HSE06 with spin–orbit coupling gives Bi3CuS5 (C2/m, #12) an intrinsic S at T = 300 K along the principal axis with the smallest σ of 169 μV/K and an intrinsic S at T = 600 K along the principal axis with the smallest σ of 43 μV/K.

DFT (r2SCAN) predicts that the (001) surface plane of SrPt2Al2 (I4/mmm, #139) has a WF of 2.23 eV.

DFT (r2SCAN) predicts that Ba4Sn3O10 (Cmce) has a Pugh's ratio B/G of 2.34, a P-wave velocity V_P of 4.70 km s⁻¹, a sound velocity v_T (shear mode) of 2.45 km s⁻¹, an average speed of sound of 2.74 km s⁻¹, a Debye temperature θ_D of 322 K and a minimum phonon thermal conductivity of 0.83 W/mK.

a dielectric-dependent hybrid with spin–orbit coupling gives La0.5Y0.5Al0.25Sc0.75O3/LaSc0.75Y0.25O3 on PbSn0.5Ti0.5O3(001) (remark: this method failed a lab check: barrier for electrons) a band offset CBM(LaSc0.75Y0.25O3) − CBM(La0.5Y0.5Al0.25Sc0.75O3) of 0.009 eV.

DFT (r2SCAN) predicts that Ru4AlGe3 (P4/mmm, #123) has a shear modulus of elasticity of 65.3 GPa, a Young's modulus of 179 GPa, a Poisson's ratio of 0.37, a mass density of 9.99 g/cm³, a bulk modulus (K) of 231 GPa and an A_U of 3.9.

DFT (r2SCAN) gives Sr2Mg3Zn6 (Cmmm) a Zn–Zn nearest-neighbor distance of 2.37 angstrom, a Mg–Zn nearest-neighbor distance of 2.77 angstrom and a Sr–Zn nearest-neighbor distance of 3.44 angstrom.

hybrid DFT (HSE06) gives an InGaP2(100) (P-4m2) [zincblende (110)]/ZnSnAs2(110) (I-42d) stack (remark: not checked against measurements) a band offset VBM(InGaP2) − VBM(ZnSnAs2) of -0.50 eV and a band offset CBM(InGaP2) − CBM(ZnSnAs2) of 0.64 eV.

r2SCANh gives Ra2IBr7 (P1) a computed energy band gap of 2.57 eV.

hybrid DFT (HSE06) predicts that lithium tellurite (Li2TeO3) (P321, #150) has a computed energy band gap of 3.93 eV.

MS2 gives Ge6Se5Te (C2/m) (at 8 GPa) an atomic volume of 20.2 Å3/atom.

SOGGA gives Hf3ZrNb2V2N8 (P1) a density of states within about 0.4 eV of the Fermi energy of 0.304 states/eV per atom and a mixing energy relative to Hf2NbVN4 and Zr2NbVN4 in the Cm structure of -1.551 meV atom⁻¹.

DFT (r2SCAN) gives Ba3WO5I2 (Cmcm, #63) an occupation n_5p per I atom of 5.7 and a barycentre of the filled part of the I 5p band referenced to the valence band edge E_v of -0.98 eV.

SCAN predicts that ScNbCo4 (F-43m) (+1% biaxial strain in the (110) plane) has a density of states within about 0.2 eV of the Fermi energy of 1.258 states/eV per atom.

hybrid DFT (HSE06) predicts that HfZr2Au4Sn4 (I-42m, #121) has a computed smallest valence-to-conduction band separation at the same k-point of 1.12 eV, a computed E_gap with SO coupling of 0.53 eV and a computed smallest direct gap including spin–orbit coupling (SOC) of 1.04 eV.

r2SCAN+rVV10 shifted to the HSE06 gap gives In4AtBr3 (Cmmm, #65) a refractive index at 589 nm for light polarized along a of 2.99, a refractive index along the b axis at 589 nm of 3.00 and a refractive index n_c at 589 nm of 3.03.

DFT (LDA) predicts that AgFeSb (P4/nmm, #129) has a magnetic moment of 0.78 μ_B/atom.

DFT (r2SCAN) predicts that Ti5Ru4Cu (P4/mmm) has a shear modulus of elasticity of 96.5 GPa, a Young's modulus of 250 GPa, a Poisson's ratio of 0.30, a mass density of 8.16 g/cm³, a bulk modulus (K) of 205 GPa and an A_U of 0.15.

DFT (PBEsol) gives the (100) surface plane of marcasite iron disulfide (Pnnm, #58) (4.4 Å thick film) an E_surf of 2.20 J/m2.

DFT (r2SCAN) gives BeSiP2 (I-42d, #122) an elastic stiffness constant C11 of 175 GPa, an elastic stiffness constant C12 of 59.9 GPa, an elastic stiffness constant C13 of 62.2 GPa, an elastic stiffness constant C33 of 180 GPa, an elastic stiffness constant C44 of 92.6 GPa and an elastic stiffness constant C66 of 91.2 GPa.

DFT (r2SCAN) gives Ba3SrMg4F16 (Cm, #8) an energy above hull (E_hull) of 14 meV atom⁻¹, an E_coh per atom of 5.21 eV per atom and a mass density of 4.39 g/cm³.

DFT (r2SCAN) gives ScNbRu2 (P4/mmm) a size of the Nb NMR quadrupolar coupling C_Q of 13.9 MHz, a highest Nb NQR frequency of 2.31 MHz, a Ru-site V_zz of 0.94 ×10²¹ V/m², a ruthenium electric field gradient (EFG) asymmetry parameter of 0.16, a size of the Ru NMR quadrupolar coupling C_Q of 10.4 MHz and a highest Ru NQR frequency of 3.11 MHz.

r2SCAN+U gives Rb4LaNp3O12 (C2/m, #12) a magnetic moment of 0.00 μ_B/atom.

DFT (r2SCAN) predicts that Ag2ZnAl3 (P4/mmm, #123) has a Zn-site V_zz of -0.89 ×10²¹ V/m², a zinc electric field gradient (EFG) asymmetry parameter of 0.00, a size of the Zn NMR quadrupolar coupling C_Q of 2.62 MHz and a highest Zn NQR frequency of 0.787 MHz.

r2SCAN+rVV10 predicts that Tl3Y2PuS6 (C2/m, #12) has an atomic volume of 26.1 Å3/atom.